r2SCAN predicts that tetragonal MnTlAs (space group I4/mmm, No. 139) has a unit cell volume of 330.1 Å³ and a number of formula units Z of 4.
PET-OMat-S (machine-learned potential) predicts that orthorhombic SiC₃ (space group Imm2, No. 44) has a unit-cell volume of 130.5 Å³ and a number of atoms in the cell of 16.
PBEsol predicts that elemental silicon-I has a unit-cell volume of 161.0 Å³, a number of atoms in the cell of 8 and a volume per atom of 20.13 Å³.
PBEsol predicts that tetragonal InAl₄P₄As (space group I4̄, No. 82) has a volume of the conventional unit cell of 436.2 Å³ and a number of formula units Z of 2.
r2SCAN+SOC gives tetragonal TiCuGe (space group P4/nmm, No. 129) a cell volume (Z = 2) of 86.71 Å³.
LDA predicts that beta-beryllium diiodide has a cell volume (96 atoms) of 2940 Å³ and a volume per atom of 30.62 Å³.
LDA predicts that hexagonal ZrNi₂Cd₃ (space group P6/mmm, No. 191) has a cell volume of 101.6 Å³, a number of atoms in the cell of 6 and a volume per atom of 16.94 Å³.
r2SCAN gives hexagonal BaNiSbH₂ (space group P6₃/mmc, No. 194) a cell volume V (10 atoms) of 172.0 Å³.
PET-OMAD-S (machine-learned potential) predicts that trigonal Al₂WO₆ (space group P3̄1m, No. 162) has a cell volume of 84.11 Å³ and a number of atoms in the cell of 9.
PET-OMat-S (machine-learned potential) gives rhombohedral HfNbCN (space group R3m, No. 160) a volume of the unit cell (hexagonal axes, Z = 3) of 139.9 Å³.
PBE gives LaYAl2O6 (space group I-42m) a unit cell volume of 216.4 Å³ and a number of atoms in the cell of 20.
PBEsol predicts that cubic zirconium oxide sulfide has a cell volume V of 185.1 Å³ and a number of formula units Z of 4.
vdW-DF3-opt1 predicts that orthorhombic HgAs₂ (space group Fmmm, No. 69) has a volume of the conventional unit cell (12 atoms) of 277.9 Å³.
r2SCAN+rVV10 predicts that Tl4BaSe7 (space group P4212) has a cell volume of 666.7 Å³ and a number of formula units Z of 2.
r2SCAN+rVV10 predicts that Li2CuP (space group P63/mmc) has a unit cell volume (8 atoms) of 106.1 Å³.
PET-OMat-S (machine-learned potential) gives monoclinic In₂Al₂GaAs₅ (space group C2, No. 5) a volume of the unit cell of 516.0 Å³ and a number of formula units Z of 2.